DFT results

Mg2Zn3Te5 (I-4m2, No. 119), -0.75% uniaxial strain along [110]; HSE12s; computed band gap 2.52 eV
Zr3Ti2Al3 (P63/mcm, No. 193); r2SCAN meta-GGA; largest spin moment within a sphere 0.59 μB